Calculations on F6 In2 Si1 (space group P-3m1) with DFT (r2SCAN) yield an E above hull of 19 meV atom⁻¹, a cohesion energy of 4.38 eV atom⁻¹ and a crystallographic density Dx of 4.43 g/cm3.